Simulation summary

Task: estimate the HISS result for Mg3Hg2S2Te3 (No. 44).
Answer: cell volume V 586.1 Å³ and number of formula units Z 2

Q: What does HSE06+D3 give for Zn2SeIBr (P42mc)?
A: The cell volume V is 275.2 Å³ and the number of formula units Z is 2.